Simulation summary

Formula	Symmetry	Method	Result
Sr$_{5}$Cr$_{3}$O$_{10}$	I4/mmm, No. 139	PBE+U	volume of the conventional unit cell (Z = 2) 501.1 Å³
Mo$_{3}$SSe$_{5}$	P3m1, No. 156	r2SCAN+rVV10	volume of the conventional unit cell (Z = 1) 181.1 Å³
AgCrOF$_{3}$	P2$_{1}$, No. 4	PBE+U	volume of the conventional unit cell (Z = 2) 158.8 Å³
BAl$_{5}$P$_{6}$	Cm, No. 8	PBE	volume of the conventional unit cell (Z = 2) 461.2 Å³